First-principles data

compound  space group  method  remark  result
intermetallic Y2CrFe  R3m, No. 160  r²SCAN  -  total spin moment 0.00 μB per formula unit
ilmenite (FeTiO3)  -  RPBE  -  net moment 4.0 μB/formula unit
PuNi3-type YIr3  -  r²SCAN  -  total spin moment 0.00 μB/formula unit
LiGa2AsSe2  I-4m2, No. 119  r²SCAN  -  M_tot 0.00 μB per formula unit
ruthenium cobalt silicide (RuCoSi)  P4/nmm, No. 129  r²SCAN  other calculations of this phase find no net moment  total magnetic moment 1.56 μB per formula unit
Mg2Ti(CN2)N2  P63/mmc, No. 194  r2SCAN+rVV10  -  total spin moment 0.00 μB per formula unit
radium barium germanide (Ra3Ba2Ge3)  I-42m, No. 121  r²SCAN  -  M_tot 0.00 μB per formula unit
Ag2Sb2MnSe6  C2/c, No. 15  EV93  another spin order may be lower  magnetic moment 3.69 μB/formula unit
CaFe2O4-type NaAlGeO4  -  r²SCAN  -  total spin moment per formula unit 0.00 μB
tantalum cobalt boride (Ta2CoB2)  P4/mbm, No. 127  r²SCAN  the magnetic order is undecided  net moment 0.00 μB/formula unit
lithium barium copper arsenide (LiBa2CuAs2)  P-6m2, No. 187  GGA-PBE  -  net moment per formula unit 0.00 μB
Cd3(SH)S2Cl  P21/m, No. 11  r2SCAN+rVV10  -  total magnetic moment per formula unit 0.00 μB
Na2Hg2IrO6  C2/m  r²SCAN  -  total magnetic moment per formula unit 0.00 μB
Rb2PdBrF3  Amm2  r²SCAN  -  net magnetic moment 0.00 μB per formula unit
aluminum tin fluoride (AlSn2F7)  C2/m, No. 12  r²SCAN  -  net magnetic moment 0.00 μB per formula unit
Lu2VO5  I-4  r2SCAN+U  -  magnetic moment per formula unit 1.00 μB
europium cadmium nitride (Eu2CdN2)  I4/mmm, No. 139  r²SCAN  -  net magnetic moment 0.00 μB/formula unit
Ca4AsI5  C2/m  r²SCAN  -  M_tot 0.00 μB per formula unit
CoNi4Cu3  Cmm2  r²SCAN  another spin order may be lower  total magnetic moment per formula unit 4.10 μB
intermetallic Ac2Au2Pb  P4/mbm, No. 127  r²SCAN  -  magnetic moment 0.00 μB/formula unit
intermetallic Na3AgBi4  P4/mmm, No. 123  r2SCAN+rVV10  -  total spin moment per formula unit 0.00 μB
cesium yttrium copper bromide (Cs3Y2Cu3Br12)  P1, No. 1  r2SCAN+rVV10  -  net moment 0.00 μB/formula unit
lithium gallium telluride (LiGaTe2)  P41212, No. 92  r2SCAN+rVV10  -  total spin moment 0.00 μB/formula unit
FePt8  I4/mmm  r²SCAN  -  total magnetic moment per formula unit 5.93 μB